First-principles data

compound; space group; theory; modulus of rigidity [GPa]; modulus of elasticity [GPa]; ν; D_calc [g/cc]; bulk modulus −V(∂P/∂V) [GPa]; universal anisotropy factor AU
C14H10ClN3S; P-1; r2SCAN+rVV10; 4.3; 11.1; 0.29; 1.46; 8.2; 2.4
La5Pb3S; P63/mcm; r²SCAN; 31.6; 79.5; 0.26; 7.73; 54.1; 0.24